DFT results

With HSE06, we obtain for EuHgGeSe4 (space group Ama2) a theoretical band gap of 1.52 eV. In experiments on it, the band gap is 1.97 eV (orthorhombic).
With r2SCAN, we obtain for Sc2Pd (space group No. 62) a ρ × λ (worst axis) of 35.9 ×10⁻¹⁶ Ω m².
Calculations on Fe5Sn(PO4)6 (space group No. 146) with r²SCAN+U yield an energy separation between the spin-up and spin-down valence band maxima of 1.07 eV and an energy of the other spin channel's band edge above the conduction band minimum of 1.03 eV.
Calculations on KCuCrCl6 (space group C2) with r²SCAN+U+rVV10 yield an electron effective mass me* along the b direction of 9.3 m0 and a me* at 17° from [101] of 44 m0.
With r²SCAN+rVV10, we obtain for a-As30Ge24Te46 (remark: a learned potential made the glass; this method failed its lab check; its conductivities tend to be low) an Allen-Feldman thermal conductivity at 100 K of 0.123 W m-1 K-1, an Allen-Feldman thermal conductivity at 150 K of 0.128 W m-1 K-1, an Allen-Feldman thermal conductivity at 200 K of 0.130 W m-1 K-1, an Allen-Feldman thermal conductivity at 250 K of 0.131 W m-1 K-1, an Allen-Feldman thermal conductivity at 400 K of 0.133 W m-1 K-1 and an Allen-Feldman thermal conductivity at 500 K of 0.133 W m-1 K-1.
With r2SCAN, we obtain for rhombohedral barium carbodiimide an elastic stiffness constant C11 of 41.7 GPa, an elastic stiffness constant C12 of 25.0 GPa, an elastic stiffness constant C13 of 37.8 GPa, an elastic stiffness constant C33 of 129 GPa, an elastic stiffness constant C44 of 5.9 GPa and an elastic stiffness constant C14 of 3.0 GPa.
Calculations on p-type carriers in ordered Hg0.5Cd0.5Se0.5S0.5 (space group No. 160) with r²SCAN + SOC (remark: The undoped crystal's own electrons and holes change the coefficient by 10 μV/K or more up to 10¹⁸ per cm³ at 300 K, up to 10¹⁹ at 600 K and up to 10²⁰ at 900 K, and the second set's often at heavier doping and lower temperature too. Those values, of which some even have their sign reversed, hang on the gap, and on giving electrons and holes the same relaxation time. r2SCAN usually makes a gap too narrow. HSE06 gives these bands a gap of 0.58 eV) yield a thermopower at 900 K for a doping level of 1e+18 cm⁻³ of -91 μV K⁻¹, a thermopower at 900 K for a doping level of 1e+19 cm⁻³ of 14 μV K⁻¹, a thermopower at 900 K for a doping level of 1e+20 cm⁻³ of 255 μV K⁻¹ and a thermopower at 900 K for a doping level of 1e+21 cm⁻³ of 124 μV K⁻¹.
Calculations on Y3ZnAl3Sn2 (space group P-62m) with r2SCAN yield a density of states at the Fermi level of 0.41 per eV per atom.
With r2SCAN, we obtain for YPS4 (space group I41/acd) an energy above the convex hull of 0.0 meV atom⁻¹, a cohesive energy of 4.44 eV atom⁻¹ and a D_calc of 2.99 g/cm³.
Calculations on a Te_Se center (site 3 of 5) in ordered Cd0.6Hg0.4Se (space group No. 8) (sublattice concentration 1/15) with HSE06 yield a theoretical largest energy gap near the Fermi level of 0.746 eV and a theoretical E_LUMO − E_HOMO of 0.746 eV.
Calculations on the Al0.125Ga0.875As/AlAs interface on a (001) GaAs substrate with HSE06 + SOC yield a valence band discontinuity ΔEv (positive if higher in Al0.125Ga0.875As) of 0.514 eV, a theoretical band gap of Al0.125Ga0.875As of 1.44 eV and a theoretical band gap of AlAs of 1.97 eV.
Calculations on a Cl_O center (site 2 of 3) in BaNbP2O8 (space group No. 12) (sublattice concentration 1/24) with MACE-MPA-0 (machine-learned potential) yield a substitutional energy of 3.05 eV.
Calculations on HgMnGa4Se8 (space group No. 5) with r²SCAN+rVV10 yield an energy above the convex hull of 0.0 meV atom⁻¹, a cohesive energy of 3.39 eV atom⁻¹, a D_calc of 5.52 g/cm³ and a ΔEf with SOC of -0.684 eV atom⁻¹.
Calculations on Rb2Ca2AsP (space group P4mm) with r²SCAN+rVV10 shifted to the HSE06 gap yield a theoretical offset of the absorption onset above the band gap of 0.33 eV, an optical absorption edge at 10 μm⁻¹ (direct transitions only) of 2.86 eV, a direct-transition absorption coefficient α(589 nm) of 0.00 per μm and a η_max of an ideal 0.5 μm thick solar cell (direct transitions only) of 10.5 %.
Calculations on Ni8Ga (space group No. 139) with r2SCAN yield a volume scaling exponent of the magnetic moment of 1.34 and a B of 210 GPa.
Calculations on Al2Te3 (space group Cc) with HSE06 yield a theoretical minimum vertical gap between the valence and conduction bands of 2.25 eV and a theoretical fundamental gap including spin–orbit effects of 1.99 eV. In experiments on Al2Te3 (hexagonal, P63mc), the band gap is 2.3 eV.